compound; space group; method; density of states within about 0.2 eV of the Fermi level [states/eV per atom]; mean Fermi velocity [10⁵ m/s]; spin polarisation near the Fermi level [%]; largest spin moment on one atom [μB]
WFe3; P4/mmm; LDA; 0.759; 3.139; 15.75; 2.522